Simulation summary

formula & space group & theory & d(log moment)/d(log volume) & hydrostatic bulk modulus [GPa] \\
\hline
Sr2MnRhO6 & I4/m & r2SCAN+U & 1.18 & 171 \\